Task: estimate the DFT (r2SCAN) result for orthorhombic Sc-Ni-Al compound Sc3Ni3Al in Cmcm, no. 63.
Answer: energy above hull 29 meV/atom, cohesive energy 4.76 eV/atom, states at Fermi level 0.57 per eV per atom, unenhanced Sommerfeld coefficient 9.38 mJ/(mol K²) and density 4.96 g/cm³

Q: What does PET-OMAD-S (machine-learned potential) give for TiV2Mo in Fm-3m?
A: The lowest optical phonon at the zone centre (negative if imaginary) is 156.8 cm⁻¹, the mean linear thermal expansion coefficient at 300 K is 8.259 10⁻⁶/K, the mean Grüneisen parameter at 300 K is 1.510, the heat capacity at constant pressure at 300 K is 94.36 J/(mol K) and the entropy at 298.15 K is 123.00 J/(mol K).